formula, symmetry, system, method, remark, result
AgCu5P, P4/mmm, -, WC, -, density of states within about 0.2 eV of the Fermi level 0.337 states/eV per atom
Ni2Ge, Pmmn, -, r2SCAN, -, absorption of a small sphere in water (400 to 700 nm) 19 μm²/μm³; absorption of a small sphere in water (700 to 1350 nm) 4.6 μm²/μm³
NaFeAs, P4/nmm, -, r2SCAN, -, energy of formation -0.41 eV per atom
Sr2MgP2, Cmc21, at 300 K, r2SCAN+rVV10, -, lattice thermal conductivity within one 100 nm grain (a) 3.2 W/(m K); lattice thermal conductivity within one 100 nm grain (b) 1.5 W/(m K); lattice thermal conductivity within one 100 nm grain (c) 2.2 W/(m K)
Na2HgO2, I4/mmm, -, r2SCAN, -, static permittivity 6.3
Ba8SrAu4, C2/m, -, r2SCAN, -, elastic constant (C44) 7.2 GPa; elastic constant (C55) 6.3 GPa; elastic constant (C66) 5.6 GPa; elastic constant (C15) 1.0 GPa; elastic constant (C25) 2.9 GPa; elastic constant (C35) -0.2 GPa
CuInSnSe4, Imma, -, "hybrid HSE06, Reuss's bound at 300 K", -, Reuss bulk modulus at 300 K by HSE06 57.7 GPa
LaAu2Bi, P63/mmc, -, r2SCAN+rVV10, -, mean Bader charge (La) 1.66 e; mean Bader charge (Au) -0.81 e; mean Bader charge (Bi) -0.05 e
Ti2MnB2, Immm, -, r2SCAN, -, energy of formation -0.67 eV per atom
La3NbO7, Pnma, holes, HSE06+SOC, -, Seebeck coefficient at 900 K (doping 1e+18 per cm³) 758 μV/K; Seebeck coefficient at 900 K (doping 1e+19 per cm³) 560 μV/K; Seebeck coefficient at 900 K (doping 1e+20 per cm³) 362 μV/K; Seebeck coefficient at 900 K (doping 1e+21 per cm³) 167 μV/K
H3SI, R3m, -, r2SCAN+rVV10, -, energy above hull 0.0 meV/atom; cohesive energy 2.45 eV/atom; density 3.07 g/cm³; formation energy with spin-orbit coupling -0.140 eV/atom
YSi2(001) (I41/amd)/TaIr3(100) (Pm-3m) junction, -, -, r2SCAN+rVV10, -, work of separation 6.55 J/m²; shortest distance across 2.35 Å; contact potential -0.547 eV
IrAuSn2, P-3m1, -, r2SCAN, -, electron phonon coupling lambda 0.49; three lowest branches share of lambda 50 %; superconducting temperature 0.59 K; superconducting temperature anisotropic 0.63 K; superconducting temperature by McMillan's formula 0.68 K; superconducting temperature by Allen and Dynes formula 0.70 K
C9H11CuNO3, P-1, -, r2SCAN+rVV10, -, electron density of states mass 24 m_e; effective density of conduction states at 300 K 2.9e+21 per cm³; distance to the next conduction band of its spin 0.82 eV; hole density of states mass 23 m_e; effective density of valence states at 300 K 2.7e+21 per cm³; distance to the next valence band of its spin 0.36 eV
ordered TiTa0.8Nb0.2, C2/m, -, r2SCAN, -, shear modulus 36.4 GPa; Young's modulus 101 GPa; Poisson ratio 0.38; density 9.91 g/cm³; hydrostatic bulk modulus 141 GPa; universal anisotropy index 0.31
CaMg2P2, P-3m1, -, r2SCAN+rVV10, -, density 2.35 g/cm³; energy above competing phases -114 meV/atom; cohesive energy 3.74 eV/atom
CaCo2Si3, Cmcm, -, r2SCAN, -, net moment 0.00 μB per atom
"interface of AlAs with Mg0.8125Zn0.1875S, strained to Ge (110)", -, -, HSE06+SOC, -, hole barrier from the first layer into the second 2.021 eV; calculated first layer's gap 1.967 eV; calculated second layer's gap 4.110 eV
stannite Cu2CdSnSe4, I-42m, In on Cd's site, r2SCAN with HSE06 band edges, further charges may be stable, transition level above valence band (+1/0) 0.60 eV; transition level below conduction band (+1/0) 0.00 eV
Ca3Ag2Sn3, Cmcm, -, r2SCAN, -, plasma frequency 3.26 eV; rms Fermi velocity 5.34 ×10⁵ m/s; resistivity times mean free path 25.9 ×10⁻¹⁶ Ω m²; lowest plasma frequency 2.78 eV; highest plasma frequency 4.03 eV; resistivity times mean free path along best axis 16.9 ×10⁻¹⁶ Ω m²
MoO3(100) (Pnma)/Mg3NF3(100) (Pm-3m) junction, -, -, r2SCAN+rVV10, -, work of separation 0.59 J/m²; shortest distance across 2.14 Å; interface dipole 1.90 eV
Rh3Bi2Te2, C2/m, -, r2SCAN+rVV10, -, states at Fermi level with spin-orbit coupling 0.59 per eV per atom
Mg6ZnFeO8, Cmmm, -, r2SCAN+U, -, electron mass (along c) 0.35 m_e; electron mass (along b) 0.35 m_e; electron mass (along a) 0.36 m_e
TiNi4P2, P42/mnm, "(001) surface, 7.0 Å film", r2SCAN, -, surface energy 2.09 J/m²